{"compound": "In3AlP4", "space_group": "#8", "method": "r2SCAN", "unit cell volume [Å³]": 388.5, "number of formula units Z": 2}
{"compound": "NiAs-type platinum monobismuthide", "method": "WC", "volume of the unit cell [Å³]": 91.33, "number of formula units Z": 2, "volume per atom [Å³]": 22.83}
{"compound": "MgNi11H6", "space_group": "P-3m1", "method": "PBE", "conventional cell volume (Z = 1) [Å³]": 148.1, "volume per atom [Å³]": 8.230}
{"compound": "tantalum diphosphide", "space_group": "#12", "method": "SevenNet-0 (machine-learned potential)", "unit cell volume [Å³]": 194.1, "number of atoms in the cell": 12, "volume per atom [Å³]": 16.18}
{"compound": "CaCoRu2B2", "space_group": "#65", "method": "r2SCAN", "conventional cell volume (Z = 2) [Å³]": 151.1, "volume per atom [Å³]": 12.59}
{"compound": "NaU3O5S3", "space_group": "#189", "method": "r2SCAN", "cell volume V [Å³]": 211.3, "number of formula units Z": 1}
{"compound": "Zr2AlP", "space_group": "Pmn21", "method": "PBE", "volume of the unit cell (Z = 2) [Å³]": 144.8}
{"compound": "CsSnSbBr6", "space_group": "P312", "method": "PBEsol", "cell volume V (Z = 1) [Å³]": 379.6}